Calculated properties

When TaNbN2 (space group Cm) is calculated with r2SCAN+rVV10, the unit cell volume is 174.5 Å³, the number of formula units Z is 4 and the volume per atom is 10.91 Å³. We ran r2SCAN+rVV10 on KNiC2 (space group P4/mmm) and found that its unit cell volume (Z = 1) is 87.12 Å³ and its volume per atom is 21.78 Å³. When Ba2GeTe2Se2 (space group P2_1/m) is calculated with r2SCAN, the volume of the unit cell is 486.2 Å³ and the number of atoms in the cell is 14. When MgGeSb2 (space group I-42d) is calculated with r2SCAN+rVV10, the unit cell volume is 496.6 Å³ and the number of atoms in the cell is 16. We ran PBEsol on ZnSe (space group P6_422) and found that its unit cell volume (6 atoms) is 121.1 Å³. When CsKBiF6 (space group P3m1) is calculated with PBEsol, the volume of the unit cell (9 atoms) is 167.0 Å³. When Na3AsP2H18 (space group P-3m1) is calculated with PBE, the volume of the unit cell (Z = 1) is 217.6 Å³. When GaAl2 (space group P-3m1) is calculated with PBEsol, the cell volume V (6 atoms) is 100.4 Å³. When HgNiO3 (space group R-3c) is calculated with r2SCAN, the unit-cell volume (hexagonal axes, Z = 6) is 311.7 Å³. We ran PET-OMat-S (machine-learned potential) on Au2AgInSn4 (space group P2/m) and found that its cell volume (8 atoms) is 206.8 Å³ and its volume per atom is 25.85 Å³. We ran r2SCAN+rVV10 on BaPd2Bi2 (space group P2_1/m) and found that its conventional cell volume is 260.3 Å³, its number of formula units Z is 2 and its volume per atom is 26.03 Å³. When Ba2InO3Br (space group P4/nmm) is calculated with PBEsol+D3(BJ), the cell volume V is 270.0 Å³, the number of atoms in the cell is 14 and the volume per atom is 19.29 Å³.